Computed values

InAgGeSe4 [I-4, tetragonal]; DFT (r2SCAN); r2SCAN high-frequency relative permittivity: 7.64
MgHfSb2O8 [Cmmm]; DFT (r2SCAN); r2SCAN high-frequency relative permittivity: 3.93
V2O5 [P4]; DFT (r2SCAN); r2SCAN high-frequency relative permittivity: 5.57; vs observed: V2O5 (Pmmn): electronic permittivity = 4
glaserite-type thallium molybdate; DFT (r2SCAN); r2SCAN high-frequency relative permittivity: 4.40
GaBiO3 [Pc, monoclinic]; DFT (r2SCAN); r2SCAN high-frequency relative permittivity: 5.04
NaSbP2S6 [P2_1, monoclinic]; DFT (r2SCAN); r2SCAN high-frequency relative permittivity: 5.45
AlGeSe3 [P-31m, trigonal]; DFT (r2SCAN); r2SCAN high-frequency relative permittivity: 7.67
bismuth tantalate (BiTaO4) [Pbcn, orthorhombic]; DFT (r2SCAN); r2SCAN high-frequency relative permittivity: 5.37